At the HSE06+D3 level, SiAs (R3m) shows a unit-cell volume (hexagonal axes) of 256.6 Å³, a number of formula units Z of 6 and a volume per atom of 21.38 Å³.
At the DFT-PBEsol level, B2 CoFe (Pm-3m) shows a cell volume (2 atoms) of 22.21 Å³ and a volume per atom of 11.11 Å³.